First-principles data

r2SCAN with hybrid band edges gives a ML MoS$_{2}$ channel with a Si$_{0.9}$Mg$_{0.1}$O$_{1.9}$ dielectric (remark: a learned potential made the glass; this method failed its lab check) a conduction-band offset ΔE$_{c}$ (Si$_{0.9}$Mg$_{0.1}$O$_{1.9}$ relative to MoS$_{2}$) of 2.899 eV and a valence-band offset ΔE$_{v}$ (hole barrier) of 3.879 eV.
In experiments on Mo on SiO2 (amorphous), the Schottky barrier for electrons is 3.4 eV (film, 300 K, photoelectric threshold, metal into oxide, internal photoemission). r2SCAN+rVV10 with HSE06 band edges predicts that Mo(110)/quartz-structured SiO$_{2}$(0001) has an electron barrier height of 2.05 eV.
r2SCAN with HSE06 band edges predicts that the CrB/3C-SiC(100) metal-semiconductor junction (remark: this method failed its lab check) has an electron barrier height of 0.48 eV and a hole barrier height of 1.75 eV.
r2SCAN+rVV10 with HSE06 band edges predicts that rhombohedral B$_{6}$P(01-12) contacted by trigonal Ta$_{2}$C(0001) (remark: this method failed a lab check: a barrier's change between two metals on one substrate) has an electron barrier height of 1.13 eV and a hole barrier height of 2.08 eV.
r2SCAN+rVV10 with HSE06 band edges predicts that rhombohedral KDyS$_{2}$(0001) contacted by TiSi$_{2}$(001) [Fddd] (remark: this method failed a lab check: a barrier's change between two metals on one substrate; 4f levels left out) has an electron barrier height of 2.87 eV and a hole barrier height of 0.29 eV.
r2SCAN+rVV10 with HSE06 band edges gives cubic CeO$_{2}$(111) contacted by orthorhombic Pd$_{3}$Te$_{2}$(110) (remark: this method failed a lab check: a barrier's change between two metals on one substrate) an electron barrier height of 0.774 eV and a hole barrier height of 2.70 eV.
r2SCAN+rVV10 with HSE06 band edges gives cubic HfO$_{2}$(111) contacted by orthorhombic NiB(010) (remark: this method failed a lab check: a barrier's change between two metals on one substrate) an electron barrier height of 2.05 eV and a hole barrier height of 3.38 eV.
r2SCAN with HSE06 band edges predicts that the TiCu$_{2}$Al/diamond(111) metal-semiconductor junction (remark: this method failed its lab check) has an electron barrier height of 3.96 eV and a hole barrier height of 1.33 eV.
r2SCAN+rVV10 with HSE06 band edges gives trigonal Tm$_{2}$O$_{2}$S(01-11) contacted by cubic HoTl(100) (remark: this method failed a lab check: a barrier's change between two metals on one substrate; 4f levels left out) an electron barrier height of 0.85 eV and a hole barrier height of 3.29 eV.
r2SCAN+rVV10 with HSE06 band edges gives orthorhombic BeSiN$_{2}$(010) contacted by hexagonal Ru(10-10) (remark: this method failed a lab check: a barrier's change between two metals on one substrate) an electron barrier height of 3.72 eV and a hole barrier height of 2.78 eV.
r2SCAN with hybrid band edges predicts that amorphous La2Si2O7 on GaN (remark: a learned potential made the glass; this method failed a lab check: barrier for electrons) has a conduction-band offset ΔE$_{c}$ (La$_{2}$Si$_{2}$O$_{7}$ relative to GaN) of 2.63 eV.
r2SCAN+rVV10 with HSE06 band edges gives rhombohedral B$_{6}$P(01-12) contacted by tetragonal Sn(100) (remark: this method failed a lab check: a barrier's change between two metals on one substrate) an electron barrier height of 1.32 eV and a hole barrier height of 1.88 eV.
r2SCAN+rVV10 with HSE06 band edges gives P63/mmc NiSb(0001) on I4/mcm TlInTe2(211) (remark: this method failed a lab check: a barrier's change between two metals on one substrate) an electron barrier height of 0.20 eV and a hole barrier height of 0.71 eV.
r2SCAN+rVV10 with HSE06 band edges predicts that cubic NaH(100) contacted by rhombohedral PtCoO$_{2}$(0001) (remark: this method failed a lab check: a barrier's change between two metals on one substrate) has an electron barrier height of 0.53 eV and a hole barrier height of 4.37 eV.
r2SCAN+rVV10 with HSE06 band edges gives cubic ZrOS(100) contacted by cubic Pt(100), coincidence cell 3 (remark: this method failed a lab check: a barrier's change between two metals on one substrate) an electron barrier height of 1.77 eV and a hole barrier height of 1.71 eV.
r2SCAN+rVV10 with HSE06 band edges gives orthorhombic Ca$_{2}$Ga$_{2}$O$_{5}$(010) contacted by orthorhombic Pd$_{3}$S(001) (remark: this method failed a lab check: a barrier's change between two metals on one substrate) an electron barrier height of 1.65 eV and a hole barrier height of 2.35 eV.
r2SCAN+rVV10 with HSE06 band edges gives orthorhombic BaZnOS(010) contacted by cubic Ag(100) (remark: this method failed a lab check: a barrier's change between two metals on one substrate) an electron barrier height of 0.716 eV and a hole barrier height of 2.66 eV.
r2SCAN+rVV10 with HSE06 band edges gives NiAl (111) on K₂PtCl₄ (100) (remark: this method failed a lab check: a barrier's change between two metals on one substrate) an electron barrier height of 0.624 eV and a hole barrier height of 2.45 eV.
r2SCAN+rVV10 with HSE06 band edges predicts that P4/mmm TiAlN2(001) [rock salt (100)] on Amm2 BaTiO3(100) (remark: this method failed a lab check: a barrier's change between two metals on one substrate) has an electron barrier height of 0.80 eV and a hole barrier height of 2.72 eV.
r2SCAN+rVV10 with HSE06 band edges gives TiN(001)/α-silicon nitride-structured Si$_{3}$N$_{4}$(0001) an electron barrier height of 3.55 eV.
r2SCAN+rVV10 with HSE06 band edges gives cubic InAs(110) contacted by hexagonal AlTi$_{4}$N$_{3}$(0001), coincidence cell 3 (remark: this method failed a lab check: a barrier's change between two metals on one substrate) an electron barrier height of -0.603 eV and a hole barrier height of 0.894 eV.
r2SCAN+rVV10 with HSE06 band edges gives the TiTe$_{2}$/ML GeSe junction (remark: this method failed a lab check: a barrier's change between two contacts, against spectra) an electron barrier height of 1.603 eV and a hole barrier height of 0.268 eV.
r2SCAN with HSE06 band edges predicts that the V$_{3}$Rh/GaN(000-1) metal-semiconductor junction (remark: this method failed its lab check) has an electron barrier height of 1.06 eV and a hole barrier height of 2.09 eV.
r2SCAN+rVV10 with HSE06 band edges gives Zn(0001)/BP(110) an electron barrier height of 1.15 eV.
r2SCAN+rVV10 with HSE06 band edges gives the Al(100)/ML SnO junction (remark: this method failed a lab check: a barrier's change between two contacts, against spectra) an electron barrier height of 1.629 eV and a hole barrier height of 2.359 eV.
r2SCAN+rVV10 with HSE06 band edges predicts that the graphite/ML ZrSe$_{2}$ junction (remark: this method failed a lab check: a barrier's change between two contacts, against spectra) has an electron barrier height of 0.224 eV and a hole barrier height of 0.818 eV.
r2SCAN+rVV10 with HSE06 band edges predicts that cubic BAs(100) contacted by tetragonal WSi$_{2}$(001) (remark: this method failed a lab check: a barrier's change between two metals on one substrate) has an electron barrier height of 1.33 eV and a hole barrier height of 0.427 eV.
r2SCAN+rVV10 with HSE06 band edges predicts that cubic Cu$_{3}$TaS$_{4}$(110) contacted by hexagonal Ti$_{2}$AlN(0001) (remark: this method failed a lab check: a barrier's change between two metals on one substrate) has an electron barrier height of 0.79 eV and a hole barrier height of 2.06 eV.
r2SCAN+rVV10 with HSE06 band edges gives rhombohedral RbDyS$_{2}$(10-14) contacted by cubic TiN(100) (remark: this method failed a lab check: a barrier's change between two metals on one substrate; 4f levels left out) an electron barrier height of 0.515 eV and a hole barrier height of 2.63 eV.
r2SCAN+rVV10 with HSE06 band edges predicts that monolayer ZrS2 on Nb(110) (remark: this method failed a lab check: a barrier's change between two contacts, against spectra) has an electron barrier height of 0.601 eV and a hole barrier height of 1.385 eV.
r2SCAN+rVV10 with HSE06 band edges predicts that the PtTe$_{2}$/ML GaTe junction (remark: this method failed a lab check: a barrier's change between two contacts, against spectra) has an electron barrier height of 0.814 eV and a hole barrier height of 1.31 eV.
r2SCAN+rVV10 with HSE06 band edges predicts that cubic TiPtSn(110) contacted by cubic LaSe(100), coincidence cell 2 (remark: this method failed a lab check: a barrier's change between two metals on one substrate) has an electron barrier height of 0.954 eV and a hole barrier height of 0.251 eV.